DFT results

We ran r²SCAN on CdPO2Cl (P21/m) and found that its density is 4.281 g/cm³, its mean distance to the nearest neighbour is 1.972 Å, its lattice constant a is 6.427 Å, its lattice constant b is 3.872 Å, its lattice constant c is 6.777 Å and its β of the conventional cell is 104.2 °.
When hollandite KCr$_{4}$O$_{8}$ (100) (terminated by a half layer of K over O) is calculated with r²SCAN, the surface energy is 0.87 J/m2.
We ran r²SCAN+U on orthorhombic MnVF$_{5}$·2H$_{2}$O (Imma, No. 74) and found that its rms displacement at 298 K (F, a) is 0.111 Å, its rms displacement at 298 K (F, b) is 0.132 Å and its rms displacement at 298 K (F, c) is 0.138 Å.
When rhombohedral LiAgHg$_{2}$Br$_{6}$ (R-3, No. 148) is calculated with r²SCAN+rVV10 shifted to the HSE06 gap, the calculated onset above band gap is 0.37 eV, the onset of direct absorption at 10 per μm is 3.37 eV, the direct absorption at 589 nm is 0.00 per μm and the efficiency of an ideal solar cell 0.5 μm thick by direct absorption is 7.2 %.
We ran r²SCAN on monoclinic Cs$_{2}$Te$_{5}$ (C2/m, No. 12) (remark: without LO-TO splitting) and found that its top optical phonon is 172 cm-1.
When monoclinic KAsSe$_{2}$ (Cc, No. 9) (structure relaxed with r2SCAN+rVV10) is calculated with QSGW with the vertex, the calculated least direct gap is 3.12 eV.
When Ga3Al2As4Sb (Cm) is calculated with PBEsol, the lowest optical phonon at the zone centre (negative if imaginary) is 55.59 cm⁻¹.
When La6SnP2Se3 (C2/m) is calculated with r²SCAN+rVV10, the colour CIELAB (L*) is 57, the colour CIELAB (a*) is -1, the colour CIELAB (b*) is -8 and the colour CIELAB (C*) is 8.